1. KZn4AsP2 (R-3m), 300 K: r2SCAN median group velocity of heat-carrying phonons along the direction of lowest thermal conductivity 1.9 km s⁻¹, median relaxation time of heat-carrying phonons along the lowest-κ direction 19 ps
2. Sc2(HPO3)3 (P63/m), at 300 K: r2SCAN thermal-conductivity-weighted median phonon group velocity 2.6 km s⁻¹
3. EuAl2S4 (Cccm), 600 K: r2SCAN median group velocity of heat-carrying phonons along the direction of lowest thermal conductivity 1.8 km s⁻¹, median relaxation time of heat-carrying phonons along the lowest-κ direction 6.9 ps
4. Rh2(SeO3)3 (P63/m), at 300 K: r2SCAN median group velocity of heat-carrying phonons along the direction of highest thermal conductivity 2.5 km s⁻¹, median phonon scattering time for heat-carrying modes in the direction of best heat conduction 31 ps
5. Cs2Nb3O5Cl7 (C2/c), 300 K: r2SCAN+rVV10 median group velocity of heat-carrying phonons along the direction of highest thermal conductivity 2.0 km s⁻¹, median phonon scattering time for heat-carrying modes in the direction of best heat conduction 0.69 ps
6. monoclinic InSe, 300 K: r2SCAN+rVV10 median group velocity of heat-carrying phonons along the direction of highest thermal conductivity 1.6 km s⁻¹, median phonon scattering time for heat-carrying modes in the direction of best heat conduction 22 ps
7. CuMoO4-III (P-1), 600 K: r2SCAN median group velocity of heat-carrying phonons along the direction of lowest thermal conductivity 1.5 km s⁻¹, median relaxation time of heat-carrying phonons along the lowest-κ direction 3.1 ps
8. CuP4Se4I (Cmce), 300 K: r2SCAN+rVV10 median group velocity of heat-carrying phonons along the direction of highest thermal conductivity 1.1 km s⁻¹, median phonon scattering time for heat-carrying modes in the direction of best heat conduction 6.4 ps
9. ordered GeSe0.25S0.75 (P-1), 600 K: r2SCAN+rVV10 median group velocity of heat-carrying phonons along the direction of lowest thermal conductivity 1.3 km s⁻¹, median relaxation time of heat-carrying phonons along the lowest-κ direction 15 ps
10. Ba3Si2B6O16 (P-1), 300 K: r2SCAN median group velocity of heat-carrying phonons along the direction of highest thermal conductivity 2.3 km s⁻¹, median phonon scattering time for heat-carrying modes in the direction of best heat conduction 4.9 ps
11. BaSr3Bi2O (I4mm), 300 K: r2SCAN+rVV10 median group velocity of heat-carrying phonons along the direction of highest thermal conductivity 1.4 km s⁻¹, median phonon scattering time for heat-carrying modes in the direction of best heat conduction 12 ps
12. K2Co(H2P2O7)2·2H2O (P-1), 300 K: r2SCAN+U thermal-conductivity-weighted median phonon group velocity 2.1 km s⁻¹
13. BaB2Se4 (Cc), 300 K: r2SCAN+rVV10 median group velocity of heat-carrying phonons along the direction of lowest thermal conductivity 1.6 km s⁻¹, median relaxation time of heat-carrying phonons along the lowest-κ direction 10 ps
14. BaCu2O3 (Cmmm), 600 K: r2SCAN median group velocity of heat-carrying phonons along the direction of highest thermal conductivity 2.4 km s⁻¹, median phonon scattering time for heat-carrying modes in the direction of best heat conduction 2.4 ps
15. ZnWN2 (P6_3/mmc), 300 K: r2SCAN median group velocity of heat-carrying phonons along the direction of highest thermal conductivity 2.2 km s⁻¹, median phonon scattering time for heat-carrying modes in the direction of best heat conduction 5.9 ps
16. YP3O9 (C2221), at 300 K: r2SCAN thermal-conductivity-weighted median phonon group velocity 2.2 km s⁻¹
17. Bi2TeO6 (P2_1/c), 600 K: r2SCAN median group velocity of heat-carrying phonons along the direction of lowest thermal conductivity 1.1 km s⁻¹, median relaxation time of heat-carrying phonons along the lowest-κ direction 5.5 ps
18. PbBAsO5 (P3_1), 300 K: r2SCAN thermal-conductivity-weighted median phonon group velocity 2.2 km s⁻¹
19. BaAl2Te2Se2 (Cccm), 300 K: r2SCAN+rVV10 median group velocity of heat-carrying phonons along the direction of highest thermal conductivity 1.4 km s⁻¹, median phonon scattering time for heat-carrying modes in the direction of best heat conduction 8.6 ps
20. Y2P4O13 (C222_1), 300 K: r2SCAN thermal-conductivity-weighted median phonon group velocity 2.9 km s⁻¹
21. K2CuTaSe4 (Fddd), 300 K: r2SCAN+rVV10 median group velocity of heat-carrying phonons along the direction of lowest thermal conductivity 1.1 km s⁻¹, median relaxation time of heat-carrying phonons along the lowest-κ direction 14 ps
22. α-PtO2 (P-3m1), 300 K: r2SCAN+rVV10 median group velocity of heat-carrying phonons along the direction of lowest thermal conductivity 0.87 km s⁻¹, median relaxation time of heat-carrying phonons along the lowest-κ direction 64 ps
23. BaHo2O4 (Pnma), 600 K: r2SCAN median group velocity of heat-carrying phonons along the direction of highest thermal conductivity 2.0 km s⁻¹, median phonon scattering time for heat-carrying modes in the direction of best heat conduction 3.2 ps
24. PtS2 (R-3m), 600 K: r2SCAN+rVV10 median group velocity of heat-carrying phonons along the direction of highest thermal conductivity 2.7 km s⁻¹, median phonon scattering time for heat-carrying modes in the direction of best heat conduction 24 ps